Calculated properties

1. tetragonal TaNb2B2 (P4/mbm): PBE volume of the unit cell (Z = 2) 127.5 Å³, volume per atom 12.75 Å³
2. monoclinic CaZnP (C2/m): HSE06 volume of the unit cell 257.2 Å³, number of atoms in the cell 12
3. cubic LiReGa2 (Fm-3m): r2SCAN volume of the unit cell (Z = 4) 224.6 Å³
4. rhombohedral NaRh3GeO8 (R-3m): r2SCAN volume of the unit cell (hexagonal axes) 507.8 Å³, number of formula units Z 3, volume per atom 13.02 Å³
5. orthorhombic SbSeI (Pnma): r²SCAN+rVV10 volume of the unit cell (Z = 4) 384.0 Å³
6. Sc3AlN4 (P4/mmm): SevenNet-0 (machine-learned potential) volume of the unit cell 86.45 Å³, number of formula units Z 1
7. LuHfNi2Ga4 (Amm2): r2SCAN volume of the unit cell 248.2 Å³, number of atoms in the cell 16
8. Pd: MACE-MPA-0 (machine-learned potential) volume of the unit cell (4 atoms) 62.08 Å³, volume per atom 15.52 Å³
9. Hg2ScBr5 (C2/m): r²SCAN+D4 volume of the unit cell (32 atoms) 986.6 Å³
10. orthorhombic Fe2SeS2 (Imm2): r²SCAN+rVV10 volume of the unit cell (Z = 2) 213.0 Å³
11. tetragonal AgGa2AsSe2 (I-4m2): r²SCAN+SOC volume of the unit cell 290.7 Å³, number of atoms in the cell 12
12. rhombohedral YReFe2B2 (R-3m): r2SCAN volume of the unit cell (hexagonal axes, 108 atoms) 1344 Å³
13. Ir3Si2Al (P4/mmm): r2SCAN volume of the unit cell (6 atoms) 79.78 Å³
14. cubic LiMgRhH6 (F-43m): r2SCAN volume of the unit cell (Z = 4) 284.4 Å³
15. Rb2FeIF6 (I4/mmm): r²SCAN+U volume of the unit cell 416.0 Å³, number of atoms in the cell 20
16. Cu2CdGeTe3S (Cm): HSE06 volume of the unit cell (Z = 2) 423.4 Å³, volume per atom 26.46 Å³
17. tetragonal KRbH2 (P4/mmm): PBE volume of the unit cell 102.6 Å³, number of formula units Z 1
18. rhombohedral Pt6In8Si (R-3): r²SCAN+SOC volume of the unit cell (hexagonal axes) 875.3 Å³, number of atoms in the cell 45
19. triclinic Hg2CdF8 (P-1): r²SCAN+rVV10 volume of the unit cell (Z = 1) 158.6 Å³
20. GdAgOSe (P4bm): r2SCAN volume of the unit cell (16 atoms) 299.7 Å³
21. monoclinic PbCd2HgSe4 (C2): r2SCAN volume of the unit cell 506.1 Å³, number of formula units Z 2
22. trigonal Co2TaO6 (P-31m): r2SCAN volume of the unit cell (Z = 1) 84.87 Å³
23. cubic NbO2 (Pa-3): SCAN volume of the unit cell 128.6 Å³, number of atoms in the cell 12
24. SbGa2Al3As6 (P3m1): HISS volume of the unit cell 290.5 Å³, number of formula units Z 1, volume per atom 24.20 Å³
25. zinc-blende GaSb (F-43m): revPBE+D3(BJ) volume of the unit cell 226.8 Å³, number of atoms in the cell 8
26. CoTiTe (F-43m): LDA volume of the unit cell 193.2 Å³, number of atoms in the cell 12, volume per atom 16.10 Å³
27. Sr3PdP4 (Immm): r2SCAN volume of the unit cell (16 atoms) 393.3 Å³
28. rock-salt SrSe (Fm-3m): MS0 volume of the unit cell 249.9 Å³, number of formula units Z 4, volume per atom 31.23 Å³
29. rock-salt YSe (Fm-3m): LDA volume of the unit cell 178.8 Å³, number of formula units Z 4, volume per atom 22.35 Å³
30. orthorhombic CuAsTe (Pmn2_1): r2SCAN volume of the unit cell 128.4 Å³, number of formula units Z 2
31. Pd4SiGe3 (Pm): PBEsol volume of the unit cell 124.1 Å³, number of formula units Z 1, volume per atom 15.52 Å³
32. orthorhombic ordered Cs0.5Rb0.5Te (Pmc2_1): LDA (remark: doubtful: it relaxed to a cell whose proportions differ from the given one's by over 8%) volume of the unit cell 303.1 Å³, number of atoms in the cell 8